First-principles data

With r2SCAN+rVV10, we obtain for a Sc5Si3 (0001) [P6_3/mcm]/ThO2 (111) [Fm-3m] junction (remark: this method failed a lab check: work of separation) a work of separation per unit area of 1.45 J/m².
With r²SCAN, we obtain for MnRhPtGa intermetallic (Pmmm) an atomic volume of 14.2 Å3/atom.
Calculations on InMnVF6 (P312) with MACE-MPA-0 (machine-learned potential) yield a lowest optical-branch frequency at the BZ center (negative for an imaginary mode) of 55.84 1/cm.
With r²SCAN, we obtain for Co72Ta11Fe10Zr7 amorphous alloy (remark: a learned potential made the glass; some cells are partly ordered) a harmonic lattice specific heat C_V at 100 K of 0.197 J g⁻¹ K⁻¹, a harmonic lattice specific heat C_V at 150 K of 0.257 J g⁻¹ K⁻¹, a harmonic lattice specific heat C_V at 200 K of 0.287 J g⁻¹ K⁻¹, a harmonic lattice specific heat C_V at 250 K of 0.303 J g⁻¹ K⁻¹, a harmonic lattice specific heat C_V at 300 K of 0.312 J g⁻¹ K⁻¹ and a harmonic lattice specific heat C_V at 400 K of 0.322 J g⁻¹ K⁻¹.
With GGA-PBEsol, we obtain for SnCd3Te3S (Cm) a formation enthalpy of -0.31 eV atom⁻¹.
With r²SCAN, we obtain for the vanadium rhodium germanide V2Rh3Ge (Cmmm) a plasma energy of 2.95 eV, a Fermi-surface rms average of v_F of 3.22 ×10⁵ m/s, a ρλ of 19.7 ×10⁻¹⁶ Ω m², a lowest Drude plasma frequency of 1.92 eV, a maximum Drude plasma frequency of 3.57 eV and a resistivity scaling figure of merit ρλ for the best axis of 15.2 ×10⁻¹⁶ Ω m².
With r2SCAN+rVV10, we obtain for In4MgON4 (Cmc2_1) an atomic volume of 14.8 Å3/atom.
Calculations on La3MgZn2 intermetallic (P4/mmm) with r²SCAN yield an ε_2 at 0.5 eV excluding the intraband (Drude) term of 63, an ε_2 at 0.75 eV excluding the intraband (Drude) term of 33, an ε_2 at 1 eV excluding the intraband (Drude) term of 33, an ε_2 at 1.25 eV excluding the intraband (Drude) term of 36, an ε_2 at 1.5 eV excluding the intraband (Drude) term of 30 and an ε_2 at 2 eV excluding the intraband (Drude) term of 21.
With GGA-PBEsol, we obtain for VW3Si2C6 (P3m1) an electronic DOS in a window of about ±0.4 eV centered on the Fermi energy of 0.497 states/eV per atom.
Calculations on the titanium tantalum carbide Ti2Ta2C3 (R-3m) (spin-orbit: if heavy) with Ziman's formula (on r2SCAN's electron-phonon coupling, with PBEsol's spin-orbit correction) yield a phonon-limited temperature coefficient of resistivity α (300 K) of 0.487 % per K.
With r²SCAN, we obtain for Au6GaSb2 (C2/m) an unscreened free-carrier plasma energy ħω_p of 4.67 eV, a lowest bare plasma energy over all polarisations of 4.36 eV, a lowest-energy plasmon of 9.72 eV, a localized surface plasmon resonance quality factor −ε_1/ε_2 at 633 nm of 0.72, a solar absorptance α_s (opaque) of 28 % and a visible transmittance T_vis at a film thickness of 10 nm of 19 %.
With r2SCAN+rVV10, we obtain for ErCsSiS4 (010) (P2_12_12_1) (terminated by half a layer of S over S, from the bulk band edges) (remark: 4f levels left out) an E_vac − E_CBM of 2.88 eV.